Calculated properties

According to an independent-particle absorption spectrum (r²SCAN, shifted to HSE06's gap), AgNaKPS4 (I-4, tetragonal) (gap: HSE06, wavelength: 1064, thickness: 500) has a calculated absorption onset offset E_onset − E_g of 0.47 eV, a polarization anisotropy of the absorption onset of 0.24 eV, an α(1064 nm) of 0.00 per μm, a theoretical maximum solar cell efficiency for a film 500 nm thick of 1.0 %, a refractive index at a wavelength of 1064 nm of 2.12 and a 1064 nm birefringence of 0.083.